Computed values

formula	symmetry	case	functional	remark	result
BaWN<sub>3</sub>	C2/m, No. 12	n-type conduction	r2SCAN+SOC	The undoped crystal's own electrons and holes change the coefficient by 10 μV/K or more up to 10¹⁸ per cm³ at 900 K, and the second set's often at heavier doping and lower temperature too. Those values hang on the gap, and on giving electrons and holes the same relaxation time. r2SCAN usually makes a gap too narrow. HSE06 gives these bands a gap of 2.02 eV	highest power factor over relaxation time (300 K) 11 ×10¹⁰ W/(m K² s); highest power factor over relaxation time (600 K) 17 ×10¹⁰ W/(m K² s); highest power factor over relaxation time (900 K) 22 ×10¹⁰ W/(m K² s)
perovskite-type DyRh3B	-	-	r²SCAN	4f moments left out	log moment slope with log volume 6.71; hydrostatic bulk modulus 198 GPa
CsPbGaF6	P312	-	r2SCAN shifted to the HSE06 gap	-	refractive index at 589 nm (across c) 1.52; refractive index at 589 nm (along c) 1.50
SrMg<sub>10</sub>Ag<sub>2</sub>	Fmmm, No. 69	-	r²SCAN	-	formation energy -0.09 eV per atom
potassium tetrafluoroaluminate (KAlF<sub>4</sub>)	P4/mmm, No. 123	n-type conduction	HSE06+SOC	-	Seebeck coefficient at 900 K (doping 1e+18 per cm³) -559 μV/K; Seebeck coefficient at 900 K (doping 1e+19 per cm³) -362 μV/K; Seebeck coefficient at 900 K (doping 1e+20 per cm³) -176 μV/K
MnTa<sub>4</sub>S<sub>8</sub>	P6<sub>3</sub>/mmc, No. 194	-	r²SCAN	-	net magnetic moment 0.30 μB per atom
wurtzite indium phosphide	-	[11-20], [0001] shear strain component = +1.5%	r²SCAN	-	energy relative to the unstrained cell 0.510 meV/atom; shear stress 0.423 GPa
ZrCr<sub>2</sub>Al<sub>4</sub>	I4/mmm, No. 139	-	r²SCAN	-	volume 15.9 Å³ per atom